First-principles data

cesium lithium ruthenium chloride CsLiRuCl₆ (#149) | r2SCAN+rVV10 | distance to the convex hull 68 meV atom⁻¹ | cohesive energy (E_coh) 3.32 eV atom⁻¹ | mass per unit volume 2.84 g/cm3
CuSeO₄ (#62) | r2SCAN | distance to the convex hull 0.0 meV atom⁻¹ | cohesive energy (E_coh) 3.66 eV atom⁻¹ | mass per unit volume 4.61 g/cm3
Nb4Pt5Ge5 (I-4) | r2SCAN | distance to the convex hull 2 meV atom⁻¹ | cohesive energy (E_coh) 5.82 eV atom⁻¹ | mass per unit volume 10.5 g/cm3 | formation energy with SOC -0.564 eV atom⁻¹
cesium gallium oxide Cs₃GaO₃ (#12) | r2SCAN | distance to the convex hull 0.0 meV atom⁻¹ | cohesive energy (E_coh) 3.62 eV atom⁻¹ | mass per unit volume 5.25 g/cm3
CaVAsO₆ (#163) | r2SCAN | distance to the convex hull 62 meV atom⁻¹ | cohesive energy (E_coh) 5.28 eV atom⁻¹ | mass per unit volume 4.14 g/cm3
Na5SrBr7 (Cmcm) | r2SCAN+rVV10 | distance to the convex hull 9 meV atom⁻¹ | cohesive energy (E_coh) 3.32 eV atom⁻¹ | mass per unit volume 3.59 g/cm3
calcium manganese iridium oxide Ca₂MnIrO₆ (#11) | r2SCAN+U | distance to the convex hull 33 meV atom⁻¹ | mass per unit volume 6.18 g/cm3 | formation energy with SOC -2.254 eV atom⁻¹
C₁₆H₁₂FeO₂Se (#2) | r2SCAN+rVV10 | distance to the convex hull 271 meV atom⁻¹ | cohesive energy (E_coh) 5.18 eV atom⁻¹ | mass per unit volume 1.80 g/cm3
Rb₂ReBr₅Cl (#107) | r2SCAN+rVV10 | distance to the convex hull 3 meV atom⁻¹ | cohesive energy (E_coh) 3.34 eV atom⁻¹ | mass per unit volume 4.76 g/cm3 | formation energy with SOC -1.285 eV atom⁻¹
Hg7P6Br4 (P21/c) | r2SCAN | distance to the convex hull 0.0 meV atom⁻¹ | cohesive energy (E_coh) 1.99 eV atom⁻¹ | mass per unit volume 7.20 g/cm3 | formation energy with SOC -0.307 eV atom⁻¹
C₅H₆AgClN₂O₄ (#2) | r2SCAN+rVV10 | distance to the convex hull 631 meV atom⁻¹ | cohesive energy (E_coh) 4.21 eV atom⁻¹ | mass per unit volume 2.47 g/cm3
CsEuAt₃ (#63) | r2SCAN+rVV10 | distance to the convex hull 0.0 meV atom⁻¹ | mass per unit volume 6.23 g/cm3 | formation energy with SOC -1.476 eV atom⁻¹
PaICl (#12) | r2SCAN+rVV10 | distance to the convex hull 72 meV atom⁻¹ | cohesive energy (E_coh) 4.61 eV atom⁻¹ | mass per unit volume 7.45 g/cm3 | formation energy with SOC -1.391 eV atom⁻¹
InAl₃(BO₃)₄ (#155) | r2SCAN | distance to the convex hull 10 meV atom⁻¹ | cohesive energy (E_coh) 6.39 eV atom⁻¹ | mass per unit volume 4.07 g/cm3
sodium magnesium indium chloride Na₃MgIn₃Cl₈ (#166) | r2SCAN+rVV10 | distance to the convex hull 52 meV atom⁻¹ | cohesive energy (E_coh) 3.23 eV atom⁻¹ | mass per unit volume 2.98 g/cm3
VF3 (C2/c) | r2SCAN+U | distance to the convex hull 0.0 meV atom⁻¹ | mass per unit volume 3.57 g/cm3; vs measured: VF3 (hexagonal, R-3c): density = 3.363 g/cm³
Fr2NiCl4 (I4/mmm) | r2SCAN+U+rVV10 | distance to the convex hull 41 meV atom⁻¹ | mass per unit volume 5.06 g/cm3 | formation energy with SOC -1.723 eV atom⁻¹
KNiPO4·H2O (Pmn21) | r2SCAN+U | distance to the convex hull 0.0 meV atom⁻¹ | mass per unit volume 3.26 g/cm3
NiGaCr4S8 (F-43m) | r2SCAN | distance to the convex hull 0.0 meV atom⁻¹ | cohesive energy (E_coh) 4.20 eV atom⁻¹ | mass per unit volume 4.07 g/cm3
indium uranium tin oxide In₂USnO₈ (#65) | r2SCAN | distance to the convex hull 34 meV atom⁻¹ | cohesive energy (E_coh) 5.31 eV atom⁻¹ | mass per unit volume 7.51 g/cm3 | formation energy with SOC -2.304 eV atom⁻¹
SnS (P4/nmm) | r2SCAN+rVV10 | distance to the convex hull 62 meV atom⁻¹ | cohesive energy (E_coh) 3.73 eV atom⁻¹ | mass per unit volume 4.90 g/cm3 | formation energy with SOC -0.449 eV atom⁻¹; vs measured: SnS (Pnma): cohesive energy = 682 kJ/mol (heats of formation), formation enthalpy = -102 kJ/mol; SnS (orthorhombic, Pnma): density = 5.22 g/cm³ (298 K)
ZnSnTeO₆ (#163) | r2SCAN | distance to the convex hull 47 meV atom⁻¹ | cohesive energy (E_coh) 4.10 eV atom⁻¹ | mass per unit volume 6.74 g/cm3 | formation energy with SOC -1.418 eV atom⁻¹
C6H5CuOS (P212121) | r2SCAN+rVV10 | distance to the convex hull 207 meV atom⁻¹ | cohesive energy (E_coh) 4.99 eV atom⁻¹ | mass per unit volume 2.21 g/cm3
Rb₃PO₃S (#161) | r2SCAN | distance to the convex hull 22 meV atom⁻¹ | cohesive energy (E_coh) 4.22 eV atom⁻¹ | mass per unit volume 3.30 g/cm3